Simulation summary

r2SCAN gives InPt4Tb (F-43m, No. 216) a volume of 18.2 Å³ per atom.

r²SCAN+rVV10 gives Cu9Na (P4/nmm, No. 129) a volume of 13.8 Å³ per atom.